r2SCAN+rVV10 gives CuMnP2S6 (C2) a Cv (T = 50 K) of 55 J/(mol K), a Cv (T = 100 K) of 121 J/(mol K), a Cv (T = 200 K) of 187 J/(mol K), a Cv (T = 298 K) of 214 J/(mol K), a Cv (T = 600 K) of 239 J/(mol K) and a Cv (T = 1000 K) of 246 J/(mol K).